Simulation summary

| crystal | symmetry | theory | result |
|---|---|---|---|
| TmAlSi | Cmcm | r²SCAN | partial DOS of Tm 5d states at E_F per eV and Tm atom 0.37; partial DOS of Al 3p states at E_F per eV and Al atom 0.094; partial DOS of Si 3p states at E_F per eV and Si atom 0.21 |
| orthorhombic Fe3Rh | Immm | r²SCAN | partial DOS of Fe 3d states at E_F per eV and Fe atom 0.34; partial DOS of Rh 4d states at E_F per eV and Rh atom 0.19 |
| rhombohedral NbSe8Zr3 | R-3m | r2SCAN+rVV10 | partial DOS of Zr 4d states at E_F per eV and Zr atom 0.27; partial DOS of Nb 4d states at E_F per eV and Nb atom 1.27; partial DOS of Se 4p states at E_F per eV and Se atom 0.093 |
| orthorhombic GaMgSrZn2 | Imm2 | r²SCAN | partial DOS of Sr 4d states at E_F per eV and Sr atom 0.78; partial DOS of Zn 3d states at E_F per eV and Zn atom 0.010; partial DOS of Ga 4s states at E_F per eV and Ga atom 0.036; partial DOS of Ga 4p states at E_F per eV and Ga atom 0.86 |
| tetragonal CaIn12La3 | P4/mmm | r²SCAN | partial DOS of Ca 3d states at E_F per eV and Ca atom 0.54; partial DOS of La 5d states at E_F per eV and La atom 0.70; partial DOS of La 4f states at E_F per eV and La atom 0.16; partial DOS of In 5s states at E_F per eV and In atom 0.12; partial DOS of In 5p states at E_F per eV and In atom 0.37 |
| hexagonal Au2FeZr6 | P-62m | r²SCAN | partial DOS of Zr 4d states at E_F per eV and Zr atom 1.13; partial DOS of Fe 3d states at E_F per eV and Fe atom 0.76; partial DOS of Au 5d states at E_F per eV and Au atom 0.13 |
| hexagonal Ga2NiTi6 | P-62m | r²SCAN | partial DOS of Ti 3d states at E_F per eV and Ti atom 0.64; partial DOS of Ni 3d states at E_F per eV and Ni atom 0.20; partial DOS of Ga 4s states at E_F per eV and Ga atom 0.007; partial DOS of Ga 4p states at E_F per eV and Ga atom 0.15 |
| tetragonal Ag2MgPd | P4/mmm | r²SCAN | partial DOS of Pd 4d states at E_F per eV and Pd atom 0.12; partial DOS of Ag 4d states at E_F per eV and Ag atom 0.033 |
| AgAuSn4 | P2/m | r²SCAN | partial DOS of Ag 4d states at E_F per eV and Ag atom 0.087; partial DOS of Au 5d states at E_F per eV and Au atom 0.11; partial DOS of Sn 5s states at E_F per eV and Sn atom 0.12; partial DOS of Sn 5p states at E_F per eV and Sn atom 0.43 |
| YPdPt2 | P4/mmm | r²SCAN | partial DOS of Y 4d states at E_F per eV and Y atom 0.29; partial DOS of Pd 4d states at E_F per eV and Pd atom 0.58; partial DOS of Pt 5d states at E_F per eV and Pt atom 0.58 |
| orthorhombic ordered Mg0.75Zn0.25 | Cmcm | r²SCAN | partial DOS of Zn 3d states at E_F per eV and Zn atom 0.004 |
| monoclinic La5Mg8Sn8 | C2/m | r²SCAN | partial DOS of La 5d states at E_F per eV and La atom 0.81; partial DOS of La 4f states at E_F per eV and La atom 0.068; partial DOS of Sn 5s states at E_F per eV and Sn atom 0.009; partial DOS of Sn 5p states at E_F per eV and Sn atom 0.16 |
| Ca3Pd2Al2 | Pbcm | r²SCAN | partial DOS of Ca 3d states at E_F per eV and Ca atom 0.29; partial DOS of Pd 4d states at E_F per eV and Pd atom 0.13; partial DOS of Al 3p states at E_F per eV and Al atom 0.85 |
| tetragonal Mg2Sc | I4/mmm | r²SCAN | partial DOS of Sc 3d states at E_F per eV and Sc atom 1.44 |
| orthorhombic Ga2In2Sc5 | Cmce | r²SCAN | partial DOS of Sc 3d states at E_F per eV and Sc atom 1.05; partial DOS of In 5s states at E_F per eV and In atom 0.034; partial DOS of In 5p states at E_F per eV and In atom 0.53; partial DOS of Ga 4s states at E_F per eV and Ga atom 0.011; partial DOS of Ga 4p states at E_F per eV and Ga atom 0.18 |
| tetragonal Sb2ScY | P4/mmm | r2SCAN+rVV10 | partial DOS of Y 4d states at E_F per eV and Y atom 0.14; partial DOS of Sc 3d states at E_F per eV and Sc atom 0.18; partial DOS of Sb 5s states at E_F per eV and Sb atom 0.001; partial DOS of Sb 5p states at E_F per eV and Sb atom 0.082 |
| monoclinic Co6IrNi3 | P2_1/m | r²SCAN | partial DOS of Co 3d states at E_F per eV and Co atom 0.58; partial DOS of Ni 3d states at E_F per eV and Ni atom 0.49; partial DOS of Ir 5d states at E_F per eV and Ir atom 0.41 |
| monoclinic Ag8AlIn2 | C2/m | r²SCAN | partial DOS of Ag 4d states at E_F per eV and Ag atom 0.045; partial DOS of In 5s states at E_F per eV and In atom 0.072; partial DOS of In 5p states at E_F per eV and In atom 0.51; partial DOS of Al 3p states at E_F per eV and Al atom 0.50 |
| Pd6Sb2P | P-62m | r²SCAN | partial DOS of Pd 4d states at E_F per eV and Pd atom 0.38; partial DOS of Sb 5s states at E_F per eV and Sb atom 0.14; partial DOS of Sb 5p states at E_F per eV and Sb atom 0.58; partial DOS of P 3p states at E_F per eV and P atom 0.60 |
| hexagonal As2MgPd2Y | P6_3/mmc | r²SCAN | partial DOS of Y 4d states at E_F per eV and Y atom 0.26; partial DOS of Pd 4d states at E_F per eV and Pd atom 0.17; partial DOS of As 4s states at E_F per eV and As atom 0.016; partial DOS of As 4p states at E_F per eV and As atom 0.30 |
| tetragonal InNbPt6 | P4/mmm | r²SCAN | partial DOS of Nb 4d states at E_F per eV and Nb atom 0.084; partial DOS of Pt 5d states at E_F per eV and Pt atom 0.16; partial DOS of In 5s states at E_F per eV and In atom 0.008; partial DOS of In 5p states at E_F per eV and In atom 0.10 |
| A15 V3Sb | Pm-3n | r²SCAN | partial DOS of V 3d states at E_F per eV and V atom 0.53; partial DOS of Sb 5s states at E_F per eV and Sb atom 0.002; partial DOS of Sb 5p states at E_F per eV and Sb atom 0.013 |
| V5W4Mo | P4/mmm | r²SCAN | partial DOS of V 3d states at E_F per eV and V atom 0.76; partial DOS of W 5d states at E_F per eV and W atom 0.57; partial DOS of Mo 4d states at E_F per eV and Mo atom 0.52 |
| Ti6Rh7Ga16 | Fm-3m | r²SCAN | partial DOS of Ti 3d states at E_F per eV and Ti atom 1.14; partial DOS of Rh 4d states at E_F per eV and Rh atom 0.39; partial DOS of Ga 4s states at E_F per eV and Ga atom 0.018; partial DOS of Ga 4p states at E_F per eV and Ga atom 0.21 |
| monoclinic Fe2NbTe3 | P2_1/m | r2SCAN+rVV10 | partial DOS of Fe 3d states at E_F per eV and Fe atom 0.30; partial DOS of Nb 4d states at E_F per eV and Nb atom 0.32; partial DOS of Te 5s states at E_F per eV and Te atom 0.003; partial DOS of Te 5p states at E_F per eV and Te atom 0.081 |
| tetragonal Cr5NbV4 | P4/mmm | r²SCAN | partial DOS of Nb 4d states at E_F per eV and Nb atom 0.52; partial DOS of V 3d states at E_F per eV and V atom 1.00; partial DOS of Cr 3d states at E_F per eV and Cr atom 0.73 |
| hexagonal C3Nb4S | P6_3/mmc | r²SCAN | partial DOS of Nb 4d states at E_F per eV and Nb atom 0.53; partial DOS of C 2p states at E_F per eV and C atom 0.097; partial DOS of S 3p states at E_F per eV and S atom 0.18 |
| Hf3CP2 | P-3m1 | r²SCAN | partial DOS of Hf 5d states at E_F per eV and Hf atom 0.43; partial DOS of C 2p states at E_F per eV and C atom 0.13; partial DOS of P 3p states at E_F per eV and P atom 0.12 |
| orthorhombic AlCu5 | Cmmm | r²SCAN | partial DOS of Cu 3d states at E_F per eV and Cu atom 0.096; partial DOS of Al 3p states at E_F per eV and Al atom 0.43 |
| hexagonal AlSn2Zr6 | P-62m | r²SCAN | partial DOS of Zr 4d states at E_F per eV and Zr atom 0.93; partial DOS of Al 3p states at E_F per eV and Al atom 0.16; partial DOS of Sn 5s states at E_F per eV and Sn atom 0.009; partial DOS of Sn 5p states at E_F per eV and Sn atom 0.15 |
| tetragonal HfMo2Nb3 | P4/mmm | r²SCAN | partial DOS of Hf 5d states at E_F per eV and Hf atom 1.03; partial DOS of Nb 4d states at E_F per eV and Nb atom 0.92; partial DOS of Mo 4d states at E_F per eV and Mo atom 0.84 |
| tetragonal CuOSbY | P4/nmm | r²SCAN | partial DOS of Y 4d states at E_F per eV and Y atom 0.063; partial DOS of Cu 3d states at E_F per eV and Cu atom 0.14; partial DOS of Sb 5s states at E_F per eV and Sb atom 0.026; partial DOS of Sb 5p states at E_F per eV and Sb atom 0.47; partial DOS of O 2p states at E_F per eV and O atom 0.012 |